Computed values

Crystal, Symmetry, Functional, Remark, Result
SrYAgTe₂S, Cmcm, r2SCAN + spin-orbit coupling, "The undoped crystal's own electrons and holes change the coefficient by 10 μV/K or more up to 10¹⁸ per cm³ at 900 K, and the second set's often at heavier doping and lower temperature too. Those values hang on the gap, and on giving electrons and holes the same relaxation time. r2SCAN usually makes a gap too narrow. HSE06 gives these bands a gap of 1.39 eV", "undoped electrical conductivity over relaxation time along the a axis at 600 K 0.00019 ×10¹⁸ per Ω m s; undoped electrical conductivity over relaxation time along the a axis at 900 K 0.012 ×10¹⁸ per Ω m s; intrinsic b-axis conductivity per unit relaxation time (σb/τ) at T = 600 K 0.00012 ×10¹⁸ per Ω m s; intrinsic b-axis conductivity per unit relaxation time (σb/τ) at T = 900 K 0.0070 ×10¹⁸ per Ω m s; conductivity-to-relaxation-time ratio (undoped, c direction, 600 K) 4.4e-05 ×10¹⁸ per Ω m s; conductivity-to-relaxation-time ratio (undoped, c direction, 900 K) 0.0024 ×10¹⁸ per Ω m s"
AgGaOS, P21/c, r2SCAN + spin-orbit coupling, "The undoped crystal's own electrons and holes change the coefficient by 10 μV/K or more up to 10¹⁸ per cm³ at 900 K, and the second set's often at heavier doping and lower temperature too. Those values hang on the gap, and on giving electrons and holes the same relaxation time. r2SCAN usually makes a gap too narrow. HSE06 gives these bands a gap of 1.91 eV", "σ/τ in the direction of maximum conductivity at zero doping and T = 900 K 0.0076 ×10¹⁸ per Ω m s; electrical conductivity divided by relaxation time (undoped, second-best conducting axis, 900 K) 0.0058 ×10¹⁸ per Ω m s; undoped electrical conductivity over relaxation time along the third principal axis at 900 K 0.0056 ×10¹⁸ per Ω m s"
Ca₂Bi, I4/mmm, HSE06 + spin-orbit coupling, -, intrinsic conductivity per unit relaxation time (σ/τ) at T = 300 K 0.00071 ×10¹⁸ per Ω m s; intrinsic conductivity per unit relaxation time (σ/τ) at T = 600 K 0.14 ×10¹⁸ per Ω m s; intrinsic conductivity per unit relaxation time (σ/τ) at T = 900 K 1.0 ×10¹⁸ per Ω m s
Ga2Se5, I4/m, r2SCAN + spin-orbit coupling, -, intrinsic conductivity per unit relaxation time (σ/τ) at T = 900 K 0.00023 ×10¹⁸ per Ω m s
Ge₂TeSe, Pm, HSE06 + spin-orbit coupling, -, undoped electrical conductivity over relaxation time along the third principal axis at 300 K 0.075 ×10¹⁸ per Ω m s; undoped electrical conductivity over relaxation time along the third principal axis at 600 K 0.65 ×10¹⁸ per Ω m s; undoped electrical conductivity over relaxation time along the third principal axis at 900 K 1.9 ×10¹⁸ per Ω m s
ZrAs2, Pnma, r2SCAN + spin-orbit coupling, "The undoped crystal's own electrons and holes change the coefficient by 10 μV/K or more up to 10²⁰ per cm³ at 300 K, up to 10²¹ at 600 K and up to 10²¹ at 900 K, and the second set's often at heavier doping and lower temperature too. Those values, of which some even have their sign reversed, hang on the overlap, and on giving electrons and holes the same relaxation time. r2SCAN can close a real gap. HSE06 gives these bands no gap", undoped electrical conductivity over relaxation time along the a axis at 300 K 86 ×10¹⁸ per Ω m s; undoped electrical conductivity over relaxation time along the a axis at 600 K 87 ×10¹⁸ per Ω m s; undoped electrical conductivity over relaxation time along the a axis at 900 K 91 ×10¹⁸ per Ω m s; intrinsic b-axis conductivity per unit relaxation time (σb/τ) at T = 300 K 78 ×10¹⁸ per Ω m s; intrinsic b-axis conductivity per unit relaxation time (σb/τ) at T = 600 K 87 ×10¹⁸ per Ω m s; intrinsic b-axis conductivity per unit relaxation time (σb/τ) at T = 900 K 97 ×10¹⁸ per Ω m s
InSbSe₃, Cmc2₁, r2SCAN + spin-orbit coupling, "The undoped crystal's own electrons and holes change the coefficient by 10 μV/K or more up to 10¹⁸ per cm³ at 600 K and up to 10¹⁹ at 900 K, and the second set's often at heavier doping and lower temperature too. Those values, of which some even have their sign reversed, hang on the gap, and on giving electrons and holes the same relaxation time. r2SCAN usually makes a gap too narrow. HSE06 gives these bands a gap of 0.58 eV", undoped electrical conductivity over relaxation time along the a axis at 300 K 0.00076 ×10¹⁸ per Ω m s; undoped electrical conductivity over relaxation time along the a axis at 600 K 0.11 ×10¹⁸ per Ω m s; undoped electrical conductivity over relaxation time along the a axis at 900 K 0.87 ×10¹⁸ per Ω m s; intrinsic b-axis conductivity per unit relaxation time (σb/τ) at T = 300 K 0.00038 ×10¹⁸ per Ω m s; intrinsic b-axis conductivity per unit relaxation time (σb/τ) at T = 600 K 0.042 ×10¹⁸ per Ω m s; intrinsic b-axis conductivity per unit relaxation time (σb/τ) at T = 900 K 0.27 ×10¹⁸ per Ω m s
Ca₆Sn₂NF, Fm3̄m, HSE06 + spin-orbit coupling, -, intrinsic conductivity per unit relaxation time (σ/τ) at T = 300 K 8.6e-05 ×10¹⁸ per Ω m s; intrinsic conductivity per unit relaxation time (σ/τ) at T = 600 K 0.032 ×10¹⁸ per Ω m s; intrinsic conductivity per unit relaxation time (σ/τ) at T = 900 K 0.30 ×10¹⁸ per Ω m s
kesterite Cu₂BeSnSe₄, -, r2SCAN + spin-orbit coupling, "The undoped crystal's own electrons and holes change the coefficient by 10 μV/K or more up to 10¹⁸ per cm³ at 600 K and up to 10¹⁹ at 900 K, and the second set's often at heavier doping and lower temperature too. Those values, of which some even have their sign reversed, hang on the gap, and on giving electrons and holes the same relaxation time. r2SCAN usually makes a gap too narrow. HSE06 gives these bands a gap of 1.12 eV", intrinsic conductivity per unit relaxation time (σ/τ) at T = 300 K 0.00027 ×10¹⁸ per Ω m s; intrinsic conductivity per unit relaxation time (σ/τ) at T = 600 K 0.064 ×10¹⁸ per Ω m s; intrinsic conductivity per unit relaxation time (σ/τ) at T = 900 K 0.55 ×10¹⁸ per Ω m s
Hg₅Te₄Se, R3m, r2SCAN + spin-orbit coupling, "The undoped crystal's own electrons and holes change the coefficient by 10 μV/K or more up to 10¹⁹ per cm³ at 300 K, up to 10²⁰ at 600 K and up to 10²⁰ at 900 K, and the second set's often at heavier doping and lower temperature too. Those values, of which some even have their sign reversed, hang on the overlap, and on giving electrons and holes the same relaxation time. r2SCAN can close a real gap. HSE06 gives these bands no gap", intrinsic conductivity per unit relaxation time (σ/τ) at T = 300 K 0.83 ×10¹⁸ per Ω m s; intrinsic conductivity per unit relaxation time (σ/τ) at T = 600 K 2.2 ×10¹⁸ per Ω m s; intrinsic conductivity per unit relaxation time (σ/τ) at T = 900 K 3.8 ×10¹⁸ per Ω m s
SrCaMgAsP, Cmc2₁, HSE06 + spin-orbit coupling, -, intrinsic conductivity per unit relaxation time (σ/τ) at T = 900 K 0.00011 ×10¹⁸ per Ω m s
Ti₃Ni₄Sb₄, I4̄2m, HSE06 + spin-orbit coupling, -, "undoped electrical conductivity over relaxation time along the a axis at 600 K 0.0041 ×10¹⁸ per Ω m s; undoped electrical conductivity over relaxation time along the a axis at 900 K 0.10 ×10¹⁸ per Ω m s; conductivity-to-relaxation-time ratio (undoped, c direction, 600 K) 0.0043 ×10¹⁸ per Ω m s; conductivity-to-relaxation-time ratio (undoped, c direction, 900 K) 0.12 ×10¹⁸ per Ω m s"
Nb2Ru3Ge2, R3m, HSE06 + spin-orbit coupling, -, "undoped electrical conductivity over relaxation time along the a axis at 600 K 0.011 ×10¹⁸ per Ω m s; undoped electrical conductivity over relaxation time along the a axis at 900 K 0.19 ×10¹⁸ per Ω m s; conductivity-to-relaxation-time ratio (undoped, c direction, 600 K) 0.0099 ×10¹⁸ per Ω m s; conductivity-to-relaxation-time ratio (undoped, c direction, 900 K) 0.17 ×10¹⁸ per Ω m s"
WMoSe₄, Cmm2, HSE06 + spin-orbit coupling, -, intrinsic conductivity per unit relaxation time (σ/τ) at T = 900 K 0.0014 ×10¹⁸ per Ω m s
TaNiB₂, Pnma, HSE06 + spin-orbit coupling, -, "conductivity-to-relaxation-time ratio (undoped, c direction, 300 K) 100 ×10¹⁸ per Ω m s; conductivity-to-relaxation-time ratio (undoped, c direction, 600 K) 100 ×10¹⁸ per Ω m s; conductivity-to-relaxation-time ratio (undoped, c direction, 900 K) 110 ×10¹⁸ per Ω m s"
Li2Pd, P6/mmm, r2SCAN + spin-orbit coupling, "The undoped crystal's own electrons and holes change the coefficient by 10 μV/K or more up to 10²¹ per cm³ at 300 K, up to 10²¹ at 600 K and up to 10²¹ at 900 K, and the second set's often at heavier doping and lower temperature too. Those values, of which some even have their sign reversed, hang on the overlap, and on giving electrons and holes the same relaxation time. HSE06 gives these bands no gap", "undoped electrical conductivity over relaxation time along the a axis at 300 K 440 ×10¹⁸ per Ω m s; undoped electrical conductivity over relaxation time along the a axis at 600 K 440 ×10¹⁸ per Ω m s; undoped electrical conductivity over relaxation time along the a axis at 900 K 440 ×10¹⁸ per Ω m s; conductivity-to-relaxation-time ratio (undoped, c direction, 300 K) 1400 ×10¹⁸ per Ω m s; conductivity-to-relaxation-time ratio (undoped, c direction, 600 K) 1400 ×10¹⁸ per Ω m s; conductivity-to-relaxation-time ratio (undoped, c direction, 900 K) 1400 ×10¹⁸ per Ω m s"
delafossite AgInO₂, R3̄m, r2SCAN + spin-orbit coupling, "The undoped crystal's own electrons and holes change the coefficient by 10 μV/K or more up to 10¹⁸ per cm³ at 600 K and up to 10¹⁹ at 900 K, and the second set's often at heavier doping and lower temperature too. Those values, of which some even have their sign reversed, hang on the gap, and on giving electrons and holes the same relaxation time. r2SCAN usually makes a gap too narrow. HSE06 gives these bands a gap of 1.61 eV", intrinsic conductivity per unit relaxation time (σ/τ) at T = 600 K 0.014 ×10¹⁸ per Ω m s; intrinsic conductivity per unit relaxation time (σ/τ) at T = 900 K 0.22 ×10¹⁸ per Ω m s
LaTe₂, Pma2, HSE06 + spin-orbit coupling, -, undoped electrical conductivity over relaxation time along the a axis at 300 K 18 ×10¹⁸ per Ω m s; undoped electrical conductivity over relaxation time along the a axis at 600 K 38 ×10¹⁸ per Ω m s; undoped electrical conductivity over relaxation time along the a axis at 900 K 60 ×10¹⁸ per Ω m s; intrinsic b-axis conductivity per unit relaxation time (σb/τ) at T = 300 K 10 ×10¹⁸ per Ω m s; intrinsic b-axis conductivity per unit relaxation time (σb/τ) at T = 600 K 22 ×10¹⁸ per Ω m s; intrinsic b-axis conductivity per unit relaxation time (σb/τ) at T = 900 K 39 ×10¹⁸ per Ω m s
Ba₂HfS₄, I4/mmm, r2SCAN + spin-orbit coupling, "The undoped crystal's own electrons and holes change the coefficient by 10 μV/K or more up to 10¹⁸ per cm³ at 900 K, and the second set's often at heavier doping and lower temperature too. Those values hang on the gap, and on giving electrons and holes the same relaxation time. r2SCAN usually makes a gap too narrow. HSE06 gives these bands a gap of 1.62 eV", intrinsic conductivity per unit relaxation time (σ/τ) at T = 600 K 0.00023 ×10¹⁸ per Ω m s; intrinsic conductivity per unit relaxation time (σ/τ) at T = 900 K 0.017 ×10¹⁸ per Ω m s
AgBiOS, P4/nmm, HSE06 + spin-orbit coupling, -, "undoped electrical conductivity over relaxation time along the a axis at 600 K 0.00016 ×10¹⁸ per Ω m s; undoped electrical conductivity over relaxation time along the a axis at 900 K 0.011 ×10¹⁸ per Ω m s; conductivity-to-relaxation-time ratio (undoped, c direction, 600 K) 7.5e-05 ×10¹⁸ per Ω m s; conductivity-to-relaxation-time ratio (undoped, c direction, 900 K) 0.0043 ×10¹⁸ per Ω m s"
SrIn2P2, R-3m, HSE06 + spin-orbit coupling, -, "undoped electrical conductivity over relaxation time along the a axis at 600 K 0.00016 ×10¹⁸ per Ω m s; undoped electrical conductivity over relaxation time along the a axis at 900 K 0.0067 ×10¹⁸ per Ω m s; conductivity-to-relaxation-time ratio (undoped, c direction, 600 K) 0.00034 ×10¹⁸ per Ω m s; conductivity-to-relaxation-time ratio (undoped, c direction, 900 K) 0.014 ×10¹⁸ per Ω m s"
CaZnSbF, P4/nmm, HSE06 + spin-orbit coupling, -, intrinsic conductivity per unit relaxation time (σ/τ) at T = 600 K 0.0047 ×10¹⁸ per Ω m s; intrinsic conductivity per unit relaxation time (σ/τ) at T = 900 K 0.10 ×10¹⁸ per Ω m s
BaSn₂O₃, C2/c, HSE06 + spin-orbit coupling, -, intrinsic conductivity per unit relaxation time (σ/τ) at T = 900 K 0.00031 ×10¹⁸ per Ω m s
CdO, Fm-3m, HSE06 + spin-orbit coupling, -, intrinsic conductivity per unit relaxation time (σ/τ) at T = 600 K 0.0029 ×10¹⁸ per Ω m s; intrinsic conductivity per unit relaxation time (σ/τ) at T = 900 K 0.091 ×10¹⁸ per Ω m s
Li₃YBi₂, P3̄m1, r2SCAN + spin-orbit coupling, "The undoped crystal's own electrons and holes change the coefficient by 10 μV/K or more up to 10²⁰ per cm³ at 300 K, up to 10²⁰ at 600 K and up to 10²⁰ at 900 K, and the second set's often at heavier doping and lower temperature too. Those values, of which some even have their sign reversed, hang on the overlap, and on giving electrons and holes the same relaxation time. r2SCAN can close a real gap. HSE06 gives these bands no gap", "undoped electrical conductivity over relaxation time along the a axis at 300 K 26 ×10¹⁸ per Ω m s; undoped electrical conductivity over relaxation time along the a axis at 600 K 30 ×10¹⁸ per Ω m s; undoped electrical conductivity over relaxation time along the a axis at 900 K 36 ×10¹⁸ per Ω m s; conductivity-to-relaxation-time ratio (undoped, c direction, 300 K) 30 ×10¹⁸ per Ω m s; conductivity-to-relaxation-time ratio (undoped, c direction, 600 K) 31 ×10¹⁸ per Ω m s; conductivity-to-relaxation-time ratio (undoped, c direction, 900 K) 33 ×10¹⁸ per Ω m s"
Ru₂SbAs₃, Pm, r2SCAN + spin-orbit coupling, "The undoped crystal's own electrons and holes change the coefficient by 10 μV/K or more up to 10¹⁹ per cm³ at 600 K and up to 10²⁰ at 900 K, and the second set's often at heavier doping and lower temperature too. Those values hang on the gap, and on giving electrons and holes the same relaxation time. r2SCAN usually makes a gap too narrow. HSE06 gives these bands a gap of 0.64 eV", "σ/τ in the direction of maximum conductivity at zero doping and T = 300 K 0.0094 ×10¹⁸ per Ω m s; σ/τ in the direction of maximum conductivity at zero doping and T = 600 K 0.60 ×10¹⁸ per Ω m s; σ/τ in the direction of maximum conductivity at zero doping and T = 900 K 2.9 ×10¹⁸ per Ω m s; electrical conductivity divided by relaxation time (undoped, second-best conducting axis, 300 K) 0.0065 ×10¹⁸ per Ω m s; electrical conductivity divided by relaxation time (undoped, second-best conducting axis, 600 K) 0.45 ×10¹⁸ per Ω m s; electrical conductivity divided by relaxation time (undoped, second-best conducting axis, 900 K) 2.5 ×10¹⁸ per Ω m s"
Zr2SeS3, Pmn21, HSE06 + spin-orbit coupling, -, intrinsic conductivity per unit relaxation time (σ/τ) at T = 900 K 0.0017 ×10¹⁸ per Ω m s
inverse perovskite Sr₃GeO, Pnma, r2SCAN + spin-orbit coupling, "The undoped crystal's own electrons and holes change the coefficient by 10 μV/K or more up to 10¹⁸ per cm³ at 600 K and up to 10¹⁹ at 900 K, and the second set's often at heavier doping and lower temperature too. Those values hang on the gap, and on giving electrons and holes the same relaxation time. r2SCAN usually makes a gap too narrow. HSE06 gives these bands a gap of 0.70 eV", undoped electrical conductivity over relaxation time along the a axis at 600 K 0.018 ×10¹⁸ per Ω m s; undoped electrical conductivity over relaxation time along the a axis at 900 K 0.21 ×10¹⁸ per Ω m s; intrinsic b-axis conductivity per unit relaxation time (σb/τ) at T = 300 K 4.8e-05 ×10¹⁸ per Ω m s; intrinsic b-axis conductivity per unit relaxation time (σb/τ) at T = 600 K 0.023 ×10¹⁸ per Ω m s; intrinsic b-axis conductivity per unit relaxation time (σb/τ) at T = 900 K 0.25 ×10¹⁸ per Ω m s